First-principles data

* CsRbAu2O4 [Amm2]: HSE06 hybrid DFT unit cell volume (16 atoms) 379.8 Å³
* HfRh3B [Pm-3m]: mBEEF unit cell volume 67.35 Å³, number of formula units Z 1, volume per atom 13.47 Å³
* C40H20F10O6 [P-1]: r2SCAN+rVV10 unit-cell volume (Z = 1) 769.1 Å³
* TaC [P63/mmc]: GGA-PBEsol unit-cell volume 51.63 Å³, number of formula units Z 2
* IrBO3 [R-3c]: r2SCAN+U unit-cell volume (hexagonal axes) 276.3 Å³, number of formula units Z 6
* cubic rubidium niobate: vdW-DF-C09 unit cell volume (5 atoms) 65.49 Å³
* K2Cu9S6 [Pm]: r2SCAN meta-GGA unit cell volume (17 atoms) 288.5 Å³, volume per atom 16.97 Å³
* Os2Zn2B [Cmcm]: r2SCAN meta-GGA unit-cell volume 758.4 Å³, number of atoms in the cell 60
* Co2ZnSi [Fm-3m]: r2SCAN meta-GGA unit cell volume 173.1 Å³, number of formula units Z 4
* ordered Cs0.5Li0.5N3 [P21/c]: r2SCAN+rVV10 conventional cell volume (32 atoms) 565.8 Å³
* mitrofanovite Pt3Te4: r2SCAN+D4 conventional cell volume (hexagonal axes) 499.8 Å³, number of atoms in the cell 21
* CHN5O3 [Cc]: r2SCAN+D3(BJ) cell volume V 435.9 Å³, number of formula units Z 4
* Hf2CN4 [P-3m1]: HSE06 hybrid DFT conventional cell volume (Z = 1) 86.13 Å³
* ZrAs2Se5 [P21/m]: r2SCAN+rVV10 unit-cell volume (Z = 2) 408.2 Å³, volume per atom 25.51 Å³
* Tl2SnS3 [C2/m]: r2SCAN+D4 unit cell volume (24 atoms) 668.9 Å³
* K2SiN2 [I4/mmm]: HSE06 hybrid DFT cell volume 220.3 Å³, number of atoms in the cell 10, volume per atom 22.03 Å³
* FrAuS [Cmcm]: r2SCAN+rVV10 volume of the unit cell 407.8 Å³, number of formula units Z 4
* MgCdZn2SeS3 [Cm]: r2SCAN meta-GGA conventional cell volume 359.7 Å³, number of atoms in the cell 16
* RbCuH2O2 [C2]: MACE-MPA-0+D3(BJ) (machine-learned potential) volume of the conventional unit cell (12 atoms) 191.6 Å³
* SnCdHg3S5 [R3m]: BLYP unit cell volume (hexagonal axes, 30 atoms) 916.2 Å³
* Sr2MnNbO6 [I4/mmm]: r2SCAN+U cell volume V 251.6 Å³, number of atoms in the cell 20, volume per atom 12.58 Å³
* Pd5Te [P-62m]: r2SCAN meta-GGA conventional cell volume (Z = 1) 95.64 Å³
* Y2ZrP3 [I4/mmm]: r2SCAN meta-GGA cell volume (12 atoms) 254.6 Å³
* ScAl2In3N6 [P31m]: PET-MAD-S 1.6 (machine-learned potential) volume of the unit cell 162.2 Å³, number of atoms in the cell 12, volume per atom 13.51 Å³
* Bi2Te3-type In2Te3 [R-3m]: DFT-LDA conventional cell volume (hexagonal axes) 440.2 Å³, number of formula units Z 3
* BaAg2Se2 [I4/mmm]: DFT-LDA unit-cell volume 230.3 Å³, number of formula units Z 2
* Pt8PdAl2 [C2/m]: EAM (force field) conventional cell volume (22 atoms) 329.7 Å³
* TiAlNb2O8 [C222]: MACE-MPA-0 (machine-learned potential) cell volume (24 atoms) 295.7 Å³
* AgGa2AsSe2 [F222]: GGA-PBEsol volume of the conventional unit cell (24 atoms) 572.3 Å³, volume per atom 23.85 Å³
* stannite Cu2CdGeSe4 [I-42m]: PET-OMat-S+D3(BJ) (machine-learned potential) unit cell volume (16 atoms) 365.8 Å³
* SiGeO4 [I-4]: rigid-ion Morse (force field) (remark: doubtful) volume of the unit cell 226.4 Å³, number of formula units Z 2, volume per atom 18.87 Å³
* Sn6GeSi3 [R3m]: HSE06 hybrid DFT volume of the conventional unit cell (hexagonal axes) 870.0 Å³, number of formula units Z 3, volume per atom 29.00 Å³